Q: What does r2SCAN+rVV10 with HSE06 band edges give for cubic ZrO2(111) with a bcc Mo(110) overlayer (remark: this method failed a lab check: a barrier's change between two metals on one substrate)?
A: The n-type SBH is 1.24 eV and the p-type SBH is 3.75 eV.

Task: estimate the DFT (r2SCAN) result for NbW2 [#139].
Answer: number of electrons in occupied 4d states per Nb atom 4.3, centre of gravity of the occupied Nb 4d states with respect to the Fermi energy -2.35 eV, number of electrons in occupied 5d states per W atom 4.9 and centre of gravity of the occupied W 5d states with respect to the Fermi energy -2.47 eV

Q: What does hybrid DFT (HSE06) give for LiZrCu4 [#216] (sheared by +4.5% between the [110] and [001] axes)?
A: The minimum optical phonon frequency ω_min at the Γ point (imaginary modes negative) is 97.92 cm⁻¹.

Task: estimate the hybrid DFT (HSE06) result for N in place of Si at the interface of C54-TiSi2(010) on Si(001) (1.35×10¹⁴ per cm²) (remark: another sort of site lies lower; a nearly equal site gives another shift; an idealized interface; the same calculation in r2SCAN failed its lab check).
Answer: electron Schottky barrier height 0.70 eV and valence-band Schottky barrier 0.45 eV

Q: What does DFT (r2SCAN) give for Pr3Os [#62]?
A: The N(EF) with SOC is 0.92 per eV per atom.

Task: estimate the DFT (r2SCAN) result for RhAg3Zn4 [#123].
Answer: reflectance at 450 nm 53 %, reflectance at 550 nm 68 %, reflectance at 633 nm 77 % and reflectance at 650 nm 78 %

Q: What does DFT (r2SCAN) give for Cu3Cr8SnS16 [#160]?
A: The single-axis rms displacement u_rms (Cu, 298 K) is 0.096 Å, the single-axis rms displacement u_rms (Cr, 298 K) is 0.076 Å, the single-axis rms displacement u_rms (Sn, 298 K) is 0.079 Å and the single-axis rms displacement u_rms (S, 298 K) is 0.080 Å.

Task: estimate the DFT (r2SCAN) result for CdSiN2 [#33].
Answer: powder SHG coefficient 3.38 pm/V, maximum second-order NLO coefficient d for co-polarized fundamental and SH waves 5.73 pm/V and Miller's rule coefficient Δ 0.044 pm/V

Q: What does hybrid DFT (HSE06) give for CmO2 [#225]?
A: The computed bandgap Eg for a single spin orientation is 5.69 eV.

Task: estimate the r2SCAN+rVV10 with HSE06 band edges result for an orthorhombic SrCaSn(100)/cubic InSb(111)A stack.
Answer: conduction band discontinuity ΔEc (positive if higher in SrCaSn) 0.45 eV

Q: What does r2SCAN+rVV10 with HSE06 band edges give for As replacing Ge in PdGeO4 [#12] (atomic chemical potentials pinned by the products of host decomposition) (remark: further charges may be stable)?
A: The E_form at the VBM (q = +1) is -1.93 eV and the E_form at the VBM (q = 0) is 0.14 eV.

Q: What does DFT-PBEsol give for HfTi3Sn2 [#156]?
A: The V/N is 18.5 Å3/atom.

Task: estimate the r2SCAN+rVV10 result for RhSeF [#12] (at T = 300 K).
Answer: phonon frequency at 50% of cumulative κ_lat (grain size 100 nm) 84 cm⁻¹ and phonon frequency at 90% of cumulative κ_lat (grain size 100 nm) 165 cm⁻¹

Q: What does hybrid DFT (HSE06) give for PtNi2Si4 [#166] (under 6 GPa pressure)?
A: The V/N is 13.1 Å3/atom.

Q: What does MACE-MPA-0+D3(BJ) (machine-learned potential) give for CdHgZn4Se6 [#156]?
A: The formation energy is -0.56 eV per atom.

Q: What does r2SCAN+rVV10 with HSE06 band edges give for H at an interstitial site in Ge3SeS2 [#11] (in the growth limit that most favours this defect)?
A: The E_form (EF at midgap) is 1.42 eV.

Task: estimate the DFT (r2SCAN) result for the (0 1 0) CuAl surface [#62] (CuAl termination above CuAl).
Answer: directionally averaged tensile surface stress 3.7 N/m

Task: estimate the r2SCAN+rVV10 result for Y4OsBr4 [#15] (at T = 300 K).
Answer: phonon thermal conductivity along the a axis 1.2 W m⁻¹ K⁻¹, phonon thermal conductivity along b 1.2 W m⁻¹ K⁻¹ and κL along c 2.8 W m⁻¹ K⁻¹

Task: estimate the GW (G0W0 from r2SCAN) result for Sc2SSeTe [#11].
Answer: computed smallest valence-to-conduction band gap at the same k-point 1.774 eV

Q: What does r2SCAN+rVV10 give for KLiThS3 [#63]?
A: The shear modulus is 19.4 GPa, the elastic modulus is 48.9 GPa, the Poisson's coefficient ν is 0.26, the ρ is 4.11 g cm⁻³, the bulk modulus −V(∂P/∂V) is 28.7 GPa and the universal elastic anisotropy index is 3.3.

Task: estimate the r2SCAN+rVV10 result for C6H11N2O4P [P-1].
Answer: K/G 1.88, longitudinal sound velocity vL 3.67 km/s, vt 2.05 km/s, average speed of sound 2.28 km/s, ΘD 328 K and theoretical minimum κL 1.0 W m⁻¹ K⁻¹

Task: estimate the DFT (r2SCAN) result for Ca3NiGa3Ge2 [#189].
Answer: L* (CIELAB colour) 81, a* coordinate in CIELAB color space -3, CIE b* 6 and CIELAB chroma C* 7

Task: estimate the DFT (r2SCAN) result for Sr2Rh12Si7 [#174].
Answer: ratio of the second-largest to the largest principal plasma energy 0.67, solar absorptance of a flat surface 42 %, luminous transmittance in daylight (10 nm film) 23 %, plasmonic FOM (−Re ε/Im ε) at 633 nm 0.08, spectral reflectance at 633 nm 56 % and reflectance contrast between polarisations at 633 nm 3 points

Q: What does DFT (r2SCAN) give for CaZn7O8 [#156]?
A: The ρ is 5.24 g cm⁻³, the formation energy with respect to competing phases is 39 meV per atom and the cohesive energy (E_coh) is 3.99 eV per atom.